Crystal; Symmetry; Theory; Result
trigonal ordered CsLaTe1.5S0.5; P3m1, No. 156; r2SCAN+rVV10; "in-plane (ab) electron effective mass 0.56 m0; electron effective mass m_e* along the c direction 0.91 m0"
triclinic Al4Mn3La12Se28; P1, No. 1; r2SCAN+rVV10; "effective mass of electrons (9° from the normal to the a–c plane) 4.5 m0; effective mass m_n* for electrons 3° away from the a axis 8.0 m0; effective mass of electrons at an angle of 12° to the normal of the ab plane 12 m0"
monoclinic NaTeO2Cl; P2_1/m, No. 11; r2SCAN; "electron effective mass along b 0.31 m0; m_e* (3° from [10−1]) 1.2 m0; m_e* (15° from [101]) 3.6 m0"
monoclinic V2Pd2O7; C2/c, No. 15; r2SCAN; "effective mass of electrons at an angle of 8° to the crystallographic c axis 1.1 m0; electron effective mass along b 2.2 m0; m_e* at 8° from the (100) plane normal 4.7 m0"
monoclinic PdCdH2F8; C2/m, No. 12; r2SCAN+rVV10; "electron effective mass m_e* along the c direction 2.4 m0; electron effective mass along b 3.5 m0"
rhombohedral TbNaSe2; R-3m, No. 166; r2SCAN+rVV10; "in-plane (ab) electron effective mass 0.44 m0; electron effective mass m_e* along the c direction 0.65 m0"
W2MoSe6; P3m1; r2SCAN+rVV10; "in-plane (ab) electron effective mass 0.62 m0; electron effective mass m_e* along the c direction 1.1 m0"
Sr6S5; C2/m; r2SCAN+rVV10; "effective mass of electrons at an angle of 28° to the crystallographic c axis 0.55 m0; m_e* at 28° from the (100) plane normal 0.58 m0; electron effective mass along b 0.59 m0"
tetragonal InCu2YBa2O7; P4/mmm, No. 123; r2SCAN; in-plane (ab) electron effective mass 0.64 m0
monoclinic FeGe2F6; C2/c, No. 15; r2SCAN+U+rVV10; "electron effective mass m_e* along the c direction 0.16 m0; electron effective mass along b 1.1 m0; conduction-band effective mass along the bc-plane normal 10 m0"
monoclinic Mn6OF11; C2, No. 5; r2SCAN+U; "electron effective mass along b 0.64 m0; m_e*[100] 1.7 m0"
orthorhombic HIO3 (iodic acid); P2_12_12_1, No. 19; r2SCAN+rVV10; "electron effective mass m_e* along the c direction 1.1 m0; m_e*[100] 2.1 m0; electron effective mass along b 2.3 m0"
RbGdMnS3; Cmcm; r2SCAN+rVV10; "electron effective mass m_e* along the c direction 1.8 m0; m_e*[100] 2.5 m0; electron effective mass along b 20 m0"
monoclinic C10H8F6N8O; Cc, No. 9; r2SCAN+rVV10; m_e*[100] 3.8 m0
orthorhombic BeHgS2; Pmn2_1, No. 31; r2SCAN; "electron effective mass along b 0.20 m0; electron effective mass m_e* along the c direction 0.31 m0; m_e*[100] 0.32 m0"
rhombohedral KH3Cl4; R-3c, No. 167; r2SCAN; "in-plane (ab) electron effective mass 0.43 m0; electron effective mass m_e* along the c direction 0.58 m0"
monoclinic V2ZrBa3O9; C2, No. 5; r2SCAN+U; "electron effective mass along b 0.94 m0; m_e* (20° from [101]) 1.4 m0"
monoclinic ZrSmF7; P2_1/c, No. 14; r2SCAN; "electron effective mass along b 5.2 m0; effective mass of electrons at an angle of 12° to the crystallographic c axis 9.7 m0; m_e* at 12° from the (100) plane normal 39 m0"
trigonal GeAtBr; P3m1, No. 156; r2SCAN+rVV10; "in-plane (ab) electron effective mass 0.20 m0; electron effective mass m_e* along the c direction 0.84 m0"
Cd2NiTeO6; P21/c; r2SCAN+U; "effective mass m_n* for electrons 15° away from the a axis 0.26 m0; electron effective mass perpendicular to that direction 0.25 m0"